| Compound | Symmetry | Method | Result |
|---|---|---|---|
| Ca2Cu2Ga | C2/c | r²SCAN | magnitude of the Cu quadrupole coupling constant 34.6 MHz; highest ν_NQR(Cu) 17.3 MHz; V_zz(Ga) -2.00 ×10²¹ V/m²; EFG asymmetry (Ga) 0.82; magnitude of the Ga quadrupole coupling constant 8.27 MHz; highest ν_NQR(Ga) 4.58 MHz |
| ScMn3Ge2 | P63/mmc | r²SCAN | magnitude of the Ge quadrupole coupling constant 32.1 MHz; highest ν_NQR(Ge) 5.35 MHz |
| BiPt2O6 | P-31m | r²SCAN | magnitude of the O quadrupole coupling constant 8.88 MHz; highest ν_NQR(O) 2.66 MHz |
| SrNiGa | P4/nmm | r²SCAN | magnitude of the Ni quadrupole coupling constant 7.86 MHz; highest ν_NQR(Ni) 3.93 MHz; V_zz(Ga) 3.18 ×10²¹ V/m²; EFG asymmetry (Ga) 0.00; magnitude of the Ga quadrupole coupling constant 13.2 MHz; highest ν_NQR(Ga) 6.58 MHz |
| Ag3CrCl2F6 | C2/m | r2SCAN+U | magnitude of the Cl quadrupole coupling constant 23.9 MHz; highest ν_NQR(Cl) 13.3 MHz |
| CsPu(AsO4)2 | P-3 | r2SCAN+U | magnitude of the As quadrupole coupling constant 88.0 MHz; highest ν_NQR(As) 44.0 MHz |
| C14H15IO4S | P-1 | r2SCAN+rVV10 | magnitude of the I quadrupole coupling constant 1781 MHz; highest ν_NQR(I) 534 MHz |
| TlSrSbI6 | P312 | r2SCAN+rVV10 | magnitude of the I quadrupole coupling constant 649 MHz; highest ν_NQR(I) 188 MHz |
| La2Au3InGe4 | P-4m2 | r²SCAN | magnitude of the In quadrupole coupling constant 209 MHz; highest ν_NQR(In) 34.8 MHz |
| CoNi2Ir3 | C2/m | r²SCAN | magnitude of the Ni quadrupole coupling constant 2.99 MHz; highest ν_NQR(Ni) 1.69 MHz |
| Ti3Ni4Ge2Si2 | Immm | r²SCAN | magnitude of the Ge quadrupole coupling constant 36.8 MHz; highest ν_NQR(Ge) 5.95 MHz; V_zz(Si) -2.18 ×10²¹ V/m²; EFG asymmetry (Si) 0.29 |
| Ba2Pd2Zn3 | C2/m | r²SCAN | magnitude of the Pd quadrupole coupling constant 202 MHz; highest ν_NQR(Pd) 56.6 MHz |
| Rb4KCu3F12 | I4/mmm | r²SCAN | magnitude of the K quadrupole coupling constant 2.02 MHz; highest ν_NQR(K) 1.01 MHz |
| NaNiMnTe3 | P21/m | r²SCAN | magnitude of the Ni quadrupole coupling constant 7.47 MHz; highest ν_NQR(Ni) 3.76 MHz; V_zz(Mn) 1.18 ×10²¹ V/m²; EFG asymmetry (Mn) 0.16; magnitude of the Mn quadrupole coupling constant 9.41 MHz; highest ν_NQR(Mn) 2.81 MHz |
| SrNiRu2O8 | C2/m | r2SCAN+U | magnitude of the Ni quadrupole coupling constant 9.49 MHz; highest ν_NQR(Ni) 4.75 MHz; V_zz(Ru) 4.77 ×10²¹ V/m²; EFG asymmetry (Ru) 0.20; magnitude of the Ru quadrupole coupling constant 53.1 MHz; highest ν_NQR(Ru) 15.8 MHz |
| TaNiSe2 | P21/c | r2SCAN+rVV10 | magnitude of the Ta quadrupole coupling constant 1683 MHz; highest ν_NQR(Ta) 354 MHz |
| C16H10ClNO2 | P-1 | r2SCAN+rVV10 | magnitude of the Cl quadrupole coupling constant 68.0 MHz; highest ν_NQR(Cl) 34.1 MHz |
| ScNiCu | Cmcm | r²SCAN | magnitude of the Ni quadrupole coupling constant 14.9 MHz; highest ν_NQR(Ni) 7.47 MHz; V_zz(Cu) 5.36 ×10²¹ V/m²; EFG asymmetry (Cu) 0.23; magnitude of the Cu quadrupole coupling constant 28.5 MHz; highest ν_NQR(Cu) 14.4 MHz |
| CuSbTe3 | P21/m | r2SCAN+rVV10 | magnitude of the Sb quadrupole coupling constant 153 MHz; highest ν_NQR(Sb) 43.9 MHz |
| Ba2ZrO3 | Immm | r²SCAN | magnitude of the Zr quadrupole coupling constant 86.7 MHz; highest ν_NQR(Zr) 25.5 MHz |
| HfCu2Zn3 | P63/mmc | r²SCAN | magnitude of the Cu quadrupole coupling constant 2.59 MHz; highest ν_NQR(Cu) 1.30 MHz |
| Al2VBr8 | C2/c | r2SCAN+U+rVV10 | magnitude of the V quadrupole coupling constant 0.707 MHz; highest ν_NQR(V) 0.151 MHz |
| BaCa2Ti2O7 | I4/mmm | r²SCAN | magnitude of the Ca quadrupole coupling constant 3.80 MHz; highest ν_NQR(Ca) 0.814 MHz; V_zz(Ti) -0.38 ×10²¹ V/m²; EFG asymmetry (Ti) 0.00; magnitude of the Ti quadrupole coupling constant 2.25 MHz; highest ν_NQR(Ti) 0.482 MHz |
| Tl2Ac2ZrSe6 | C2/m | r2SCAN+rVV10 | magnitude of the Zr quadrupole coupling constant 3.65 MHz; highest ν_NQR(Zr) 1.07 MHz |
| Li2EuGeO2S2 | C2 | r²SCAN | magnitude of the Eu quadrupole coupling constant 257 MHz; highest ν_NQR(Eu) 76.8 MHz; V_zz(Ge) -3.08 ×10²¹ V/m²; EFG asymmetry (Ge) 0.84; magnitude of the Ge quadrupole coupling constant 14.6 MHz; highest ν_NQR(Ge) 2.29 MHz |
| Sc2AsTe | P63/mmc | r²SCAN | magnitude of the As quadrupole coupling constant 11.2 MHz; highest ν_NQR(As) 5.61 MHz; V_zz(Te) 2.82 ×10²¹ V/m²; EFG asymmetry (Te) 0.00 |
| CrTiNbO6 | P42nm | r2SCAN+U | magnitude of the Ti quadrupole coupling constant 10.5 MHz; highest ν_NQR(Ti) 2.19 MHz; V_zz(Nb) -5.31 ×10²¹ V/m²; EFG asymmetry (Nb) 0.46; magnitude of the Nb quadrupole coupling constant 41.1 MHz; highest ν_NQR(Nb) 6.73 MHz |
| HfNiPtCu | I-4m2 | r²SCAN | magnitude of the Ni quadrupole coupling constant 2.21 MHz; highest ν_NQR(Ni) 1.10 MHz; V_zz(Cu) -4.40 ×10²¹ V/m²; EFG asymmetry (Cu) 0.00; magnitude of the Cu quadrupole coupling constant 23.4 MHz; highest ν_NQR(Cu) 11.7 MHz |
| Cs2K2OCl2 | I4/mmm | r2SCAN+rVV10 | magnitude of the K quadrupole coupling constant 13.2 MHz; highest ν_NQR(K) 6.64 MHz; V_zz(O) -0.31 ×10²¹ V/m²; EFG asymmetry (O) 0.00; magnitude of the O quadrupole coupling constant 0.192 MHz; highest ν_NQR(O) 0.058 MHz |
| Ti8MoSb2 | Immm | r²SCAN | magnitude of the Sb quadrupole coupling constant 55.1 MHz; highest ν_NQR(Sb) 15.3 MHz |
| NbMn4Al | F-43m | r²SCAN | magnitude of the Mn quadrupole coupling constant 25.3 MHz; highest ν_NQR(Mn) 6.87 MHz; V_zz(Al) -0.32 ×10²¹ V/m²; EFG asymmetry (Al) 0.00; magnitude of the Al quadrupole coupling constant 1.15 MHz; highest ν_NQR(Al) 0.345 MHz |
| DyAsS | Pnma | r²SCAN | magnitude of the S quadrupole coupling constant 4.38 MHz; highest ν_NQR(S) 2.20 MHz |